DFT results

NaSnF2Cl (P21/m) / PET-MAD-S 1.6 (machine-learned potential) / lowest Γ-point phonon frequency excluding acoustic modes (imaginary reported as negative): 34.85 1/cm
Sr4SnTe5 (I4/mmm), uniaxial strain ∥ [001]: -0.75% / PBEsol / lowest Γ-point phonon frequency excluding acoustic modes (imaginary reported as negative): -49.33 1/cm
Ba2PtZn (Amm2) / HSE06 / lowest Γ-point phonon frequency excluding acoustic modes (imaginary reported as negative): 44.44 1/cm
MgCN2 (Pnma), at 3 GPa / PBEsol / lowest Γ-point phonon frequency excluding acoustic modes (imaginary reported as negative): 110.1 1/cm / κ_l,avg (300 K): 16.73 W/(m K) / Tr(κ_L)/3 at 300 K with zero isotopic mass variance: 17.26 W/(m K)
SrMgAl4 (P6/mmm), -1% uniaxial strain along [11-20] / r2SCAN (remark: doubtful: the k-mesh, or the interpolation on it, may be too coarse) / lowest Γ-point phonon frequency excluding acoustic modes (imaginary reported as negative): 86.56 1/cm
Cs3Au3P2 (R-3m), uniaxial strain ∥ [11-20]: +2.25% / HSE06 / lowest Γ-point phonon frequency excluding acoustic modes (imaginary reported as negative): 25.05 1/cm
MgIn3 (I4/mmm) / r2SCAN / lowest Γ-point phonon frequency excluding acoustic modes (imaginary reported as negative): 66.88 1/cm
NaSrAs (F-43m) / PET-OMAD-S (machine-learned potential) / lowest Γ-point phonon frequency excluding acoustic modes (imaginary reported as negative): 146.9 1/cm